First-principles data

r2SCAN+rVV10 run on Ag2CdI4 (I-42m) finished: u_rms,∥c(Ag, 298 K) = 0.225 Å, 298 K rms displacement ⟨u_⊥c²⟩^(1/2) of silver atoms = 0.237 Å, u_rms,∥c(Cd, 298 K) = 0.188 Å, 298 K rms displacement ⟨u_⊥c²⟩^(1/2) of cadmium atoms = 0.201 Å, u_rms,∥c(I, 298 K) = 0.191 Å, 298 K rms displacement ⟨u_⊥c²⟩^(1/2) of iodine atoms = 0.187 Å
DFT-r2SCAN run on tetragonal Mg₂N₄SiSn (I-42m) finished: u_rms,∥c(N, 298 K) = 0.065 Å, 298 K rms displacement ⟨u_⊥c²⟩^(1/2) of nitrogen atoms = 0.067 Å
r2SCAN+rVV10 run on monoclinic Ba₆PdSe₅ (C2/m) finished: √⟨u_a²⟩ of Ba at 298 K = 0.109 Å, rms vibrational amplitude of Ba in the b direction at 298 K = 0.109 Å, u_rms,∥c(Ba, 298 K) = 0.109 Å, √⟨u_a²⟩ of Pd at 298 K = 0.139 Å, rms vibrational amplitude of Pd in the b direction at 298 K = 0.139 Å, u_rms,∥c(Pd, 298 K) = 0.140 Å
DFT-r2SCAN run on BaRhGe3 (I4mm) finished: u_rms,∥c(Ba, 298 K) = 0.085 Å, 298 K rms displacement ⟨u_⊥c²⟩^(1/2) of barium atoms = 0.085 Å, u_rms,∥c(Rh, 298 K) = 0.073 Å, 298 K rms displacement ⟨u_⊥c²⟩^(1/2) of rhodium atoms = 0.077 Å, u_rms,∥c(Ge, 298 K) = 0.087 Å, 298 K rms displacement ⟨u_⊥c²⟩^(1/2) of germanium atoms = 0.095 Å
r2SCAN+rVV10 run on rhombohedral AlGeSe (R-3m) finished: u_rms,∥c(Al, 298 K) = 0.114 Å, 298 K rms displacement ⟨u_⊥c²⟩^(1/2) of aluminum atoms = 0.106 Å, u_rms,∥c(Ge, 298 K) = 0.108 Å, 298 K rms displacement ⟨u_⊥c²⟩^(1/2) of germanium atoms = 0.108 Å, u_rms,∥c(Se, 298 K) = 0.122 Å, 298 K rms displacement ⟨u_⊥c²⟩^(1/2) of selenium atoms = 0.099 Å
r2SCAN+rVV10 run on orthorhombic As₂MgSr₂ (Cmc2₁) finished: √⟨u_a²⟩ of Sr at 298 K = 0.099 Å, rms vibrational amplitude of Sr in the b direction at 298 K = 0.107 Å, u_rms,∥c(Sr, 298 K) = 0.108 Å, √⟨u_a²⟩ of Mg at 298 K = 0.092 Å, rms vibrational amplitude of Mg in the b direction at 298 K = 0.104 Å, u_rms,∥c(Mg, 298 K) = 0.112 Å
DFT-r2SCAN run on Ca2Mg2CuP3 (P63/mmc) finished: u_rms,∥c(Ca, 298 K) = 0.088 Å, 298 K rms displacement ⟨u_⊥c²⟩^(1/2) of calcium atoms = 0.092 Å, u_rms,∥c(Mg, 298 K) = 0.091 Å, 298 K rms displacement ⟨u_⊥c²⟩^(1/2) of magnesium atoms = 0.088 Å, u_rms,∥c(Cu, 298 K) = 0.103 Å, 298 K rms displacement ⟨u_⊥c²⟩^(1/2) of copper atoms = 0.092 Å
DFT-r2SCAN run on rhombohedral La₂MgO₆Pt (R-3) finished: u_rms,∥c(O, 298 K) = 0.112 Å, 298 K rms displacement ⟨u_⊥c²⟩^(1/2) of oxygen atoms = 0.089 Å
DFT-r2SCAN run on HoCoC2 (Amm2) finished: √⟨u_a²⟩ of C at 298 K = 0.078 Å, rms vibrational amplitude of C in the b direction at 298 K = 0.058 Å, u_rms,∥c(C, 298 K) = 0.065 Å
DFT-r2SCAN run on CaMg2CrN4 (Pmn21) finished: √⟨u_a²⟩ of Cr at 298 K = 0.060 Å, rms vibrational amplitude of Cr in the b direction at 298 K = 0.064 Å, u_rms,∥c(Cr, 298 K) = 0.065 Å, √⟨u_a²⟩ of N at 298 K = 0.082 Å, rms vibrational amplitude of N in the b direction at 298 K = 0.086 Å, u_rms,∥c(N, 298 K) = 0.090 Å
DFT-r2SCAN run on high-pressure clinoenstatite (MgO₃Si) (C2/c) finished: √⟨u_a²⟩ of Mg at 298 K = 0.081 Å, rms vibrational amplitude of Mg in the b direction at 298 K = 0.074 Å, u_rms,∥c(Mg, 298 K) = 0.068 Å, √⟨u_a²⟩ of Si at 298 K = 0.057 Å, rms vibrational amplitude of Si in the b direction at 298 K = 0.060 Å, u_rms,∥c(Si, 298 K) = 0.057 Å
DFT-r2SCAN run on monoclinic InKO₇P₂ (P2₁/c) finished: √⟨u_a²⟩ of K at 298 K = 0.148 Å, rms vibrational amplitude of K in the b direction at 298 K = 0.173 Å, u_rms,∥c(K, 298 K) = 0.139 Å, √⟨u_a²⟩ of In at 298 K = 0.080 Å, rms vibrational amplitude of In in the b direction at 298 K = 0.071 Å, u_rms,∥c(In, 298 K) = 0.086 Å
DFT-r2SCAN run on D024 HfPd₃ (P6₃/mmc) finished: u_rms,∥c(Hf, 298 K) = 0.068 Å, 298 K rms displacement ⟨u_⊥c²⟩^(1/2) of hafnium atoms = 0.065 Å, u_rms,∥c(Pd, 298 K) = 0.068 Å, 298 K rms displacement ⟨u_⊥c²⟩^(1/2) of palladium atoms = 0.066 Å
DFT-r2SCAN run on tetragonal BaO₅PdSm₂ (P4/mbm) finished: u_rms,∥c(O, 298 K) = 0.086 Å, 298 K rms displacement ⟨u_⊥c²⟩^(1/2) of oxygen atoms = 0.093 Å
DFT-r2SCAN run on monoclinic CuO₇P₂Pb (P2₁/c) finished: √⟨u_a²⟩ of Pb at 298 K = 0.096 Å, rms vibrational amplitude of Pb in the b direction at 298 K = 0.101 Å, u_rms,∥c(Pb, 298 K) = 0.110 Å, √⟨u_a²⟩ of Cu at 298 K = 0.097 Å, rms vibrational amplitude of Cu in the b direction at 298 K = 0.075 Å, u_rms,∥c(Cu, 298 K) = 0.078 Å
DFT-r2SCAN run on trigonal CN₂O₂Pr₂ (P-3m1) finished: u_rms,∥c(Pr, 298 K) = 0.076 Å, 298 K rms displacement ⟨u_⊥c²⟩^(1/2) of praseodymium atoms = 0.073 Å, u_rms,∥c(C, 298 K) = 0.082 Å, 298 K rms displacement ⟨u_⊥c²⟩^(1/2) of carbon atoms = 0.093 Å, u_rms,∥c(O, 298 K) = 0.089 Å, 298 K rms displacement ⟨u_⊥c²⟩^(1/2) of oxygen atoms = 0.084 Å
DFT-r2SCAN run on triclinic BLaN₂ (P-1) finished: √⟨u_a²⟩ of La at 298 K = 0.074 Å, rms vibrational amplitude of La in the b direction at 298 K = 0.077 Å, u_rms,∥c(La, 298 K) = 0.067 Å, √⟨u_a²⟩ of B at 298 K = 0.071 Å, rms vibrational amplitude of B in the b direction at 298 K = 0.079 Å, u_rms,∥c(B, 298 K) = 0.065 Å
DFT-r2SCAN run on orthorhombic AgAsCa (Pnma) finished: √⟨u_a²⟩ of Ca at 298 K = 0.094 Å, rms vibrational amplitude of Ca in the b direction at 298 K = 0.097 Å, u_rms,∥c(Ca, 298 K) = 0.094 Å, √⟨u_a²⟩ of Ag at 298 K = 0.135 Å, rms vibrational amplitude of Ag in the b direction at 298 K = 0.118 Å, u_rms,∥c(Ag, 298 K) = 0.106 Å
r2SCAN+U run on NiPtO4 (Cmmm) finished: √⟨u_a²⟩ of Ni at 298 K = 0.058 Å, rms vibrational amplitude of Ni in the b direction at 298 K = 0.067 Å, u_rms,∥c(Ni, 298 K) = 0.053 Å, √⟨u_a²⟩ of Pt at 298 K = 0.050 Å, rms vibrational amplitude of Pt in the b direction at 298 K = 0.054 Å, u_rms,∥c(Pt, 298 K) = 0.044 Å
DFT-r2SCAN run on triclinic Cr₂Li₂N₈OSr₆ (P-1) finished: √⟨u_a²⟩ of Cr at 298 K = 0.066 Å, rms vibrational amplitude of Cr in the b direction at 298 K = 0.063 Å, u_rms,∥c(Cr, 298 K) = 0.070 Å, √⟨u_a²⟩ of O at 298 K = 0.096 Å, rms vibrational amplitude of O in the b direction at 298 K = 0.096 Å, u_rms,∥c(O, 298 K) = 0.139 Å
DFT-r2SCAN run on KHoMo2O8 (Pbcn) finished: √⟨u_a²⟩ of K at 298 K = 0.169 Å, rms vibrational amplitude of K in the b direction at 298 K = 0.131 Å, u_rms,∥c(K, 298 K) = 0.133 Å, √⟨u_a²⟩ of Ho at 298 K = 0.082 Å, rms vibrational amplitude of Ho in the b direction at 298 K = 0.100 Å, u_rms,∥c(Ho, 298 K) = 0.086 Å
DFT-r2SCAN run on Ho2SiO5 (P21/c) finished: √⟨u_a²⟩ of O at 298 K = 0.082 Å, rms vibrational amplitude of O in the b direction at 298 K = 0.079 Å, u_rms,∥c(O, 298 K) = 0.083 Å
DFT-r2SCAN run on BiRh3O6 (Cmmm) finished: √⟨u_a²⟩ of Bi at 298 K = 0.092 Å, rms vibrational amplitude of Bi in the b direction at 298 K = 0.078 Å, u_rms,∥c(Bi, 298 K) = 0.059 Å, √⟨u_a²⟩ of Rh at 298 K = 0.049 Å, rms vibrational amplitude of Rh in the b direction at 298 K = 0.051 Å, u_rms,∥c(Rh, 298 K) = 0.061 Å
r2SCAN+U run on rhombohedral I₆KTl₂U (R3) finished: u_rms,∥c(I, 298 K) = 0.272 Å, 298 K rms displacement ⟨u_⊥c²⟩^(1/2) of iodine atoms = 0.249 Å
DFT-r2SCAN run on La4Cu6MnS10 (P-1) finished: √⟨u_a²⟩ of La at 298 K = 0.089 Å, rms vibrational amplitude of La in the b direction at 298 K = 0.080 Å, u_rms,∥c(La, 298 K) = 0.092 Å, √⟨u_a²⟩ of Cu at 298 K = 0.121 Å, rms vibrational amplitude of Cu in the b direction at 298 K = 0.127 Å, u_rms,∥c(Cu, 298 K) = 0.127 Å
DFT-r2SCAN run on Mg5Al7O16 (P2/m) finished: √⟨u_a²⟩ of O at 298 K = 0.067 Å, rms vibrational amplitude of O in the b direction at 298 K = 0.065 Å, u_rms,∥c(O, 298 K) = 0.065 Å
r2SCAN+rVV10 run on orthorhombic Se₃SnSr (Pnma) finished: √⟨u_a²⟩ of Se at 298 K = 0.099 Å, rms vibrational amplitude of Se in the b direction at 298 K = 0.096 Å, u_rms,∥c(Se, 298 K) = 0.097 Å
r2SCAN+rVV10 run on trigonal As₂Cd₂Sr (P-3m1) finished: u_rms,∥c(Sr, 298 K) = 0.099 Å, 298 K rms displacement ⟨u_⊥c²⟩^(1/2) of strontium atoms = 0.100 Å, u_rms,∥c(Cd, 298 K) = 0.113 Å, 298 K rms displacement ⟨u_⊥c²⟩^(1/2) of cadmium atoms = 0.108 Å, u_rms,∥c(As, 298 K) = 0.097 Å, 298 K rms displacement ⟨u_⊥c²⟩^(1/2) of arsenic atoms = 0.093 Å
r2SCAN+U run on orthorhombic CaCoO₁₀Si₄ (Ccce) finished: √⟨u_a²⟩ of Si at 298 K = 0.076 Å, rms vibrational amplitude of Si in the b direction at 298 K = 0.075 Å, u_rms,∥c(Si, 298 K) = 0.088 Å, √⟨u_a²⟩ of O at 298 K = 0.123 Å, rms vibrational amplitude of O in the b direction at 298 K = 0.121 Å, u_rms,∥c(O, 298 K) = 0.134 Å
DFT-r2SCAN run on orthorhombic Na₂Al₂Si₃O₁₀·2H₂O (Fdd2) finished: √⟨u_a²⟩ of H at 298 K = 0.201 Å, rms vibrational amplitude of H in the b direction at 298 K = 0.200 Å, u_rms,∥c(H, 298 K) = 0.202 Å, √⟨u_a²⟩ of Si at 298 K = 0.076 Å, rms vibrational amplitude of Si in the b direction at 298 K = 0.080 Å, u_rms,∥c(Si, 298 K) = 0.076 Å
r2SCAN+rVV10 run on orthorhombic BiCa₃P (Pnma) finished: √⟨u_a²⟩ of P at 298 K = 0.094 Å, rms vibrational amplitude of P in the b direction at 298 K = 0.099 Å, u_rms,∥c(P, 298 K) = 0.100 Å
r2SCAN+U run on monoclinic CaMoO₃ (P2₁/c) finished: √⟨u_a²⟩ of Ca at 298 K = 0.088 Å, rms vibrational amplitude of Ca in the b direction at 298 K = 0.081 Å, u_rms,∥c(Ca, 298 K) = 0.077 Å, √⟨u_a²⟩ of Mo at 298 K = 0.053 Å, rms vibrational amplitude of Mo in the b direction at 298 K = 0.054 Å, u_rms,∥c(Mo, 298 K) = 0.052 Å